Computed values

[r²SCAN+rVV10] Bi2Se3 (space group R-3m), (0001) surface: surface energy = 0.1 J/m2
[r2SCAN meta-GGA] Mo5Nb (space group #65): plasma frequency = 7.40 eV, rms Fermi velocity = 8.27 ×10⁵ m/s, resistivity times mean free path = 7.86 ×10⁻¹⁶ Ω m², lowest plasma frequency = 7.29 eV, highest plasma frequency = 7.59 eV, resistivity times mean free path along best axis = 7.65 ×10⁻¹⁶ Ω m²
[r²SCAN+rVV10] amorphous Nb37Al35La28 oxide (remark: a learned potential made the glass; this method failed its lab check; its conductivities tend to be low): Allen-Feldman thermal conductivity (600 K) = 0.942 W/(m K)
[r2SCAN meta-GGA] AlGaFe3 (space group #166): permittivity at 633 nm (ε1) = -4.1, permittivity at 633 nm (ε2) = 25